Computed values

| Crystal | Space group | Case | Method | Result |
|---|---|---|---|---|
| Ca2InTaO6 | No. 12 | - | r2SCAN | E_above_hull 30 meV per atom; E_coh 6.11 eV per atom; ρ_calc 6.19 g/cm3; energy of formation including the spin-orbit interaction -2.950 eV per atom |
| LaY3S6 | No. 11 | 600 K | r2SCAN | a-axis κph within one 100 nm crystallite 1.1 W m-1 K-1; b-axis lattice thermal conductivity of a single 100 nm grain 1.9 W m-1 K-1; intragrain lattice thermal conductivity along c for a grain size of 100 nm 1.4 W m-1 K-1 |
| Sc2RuGe2 | No. 12 | - | r2SCAN | average Sc Bader charge 1.55 e; average Ru Bader charge -1.12 e; average Ge Bader charge -0.99 e |
| La2Pd4AuGe3 | No. 115 | - | r2SCAN | formation enthalpy -0.81 eV per atom |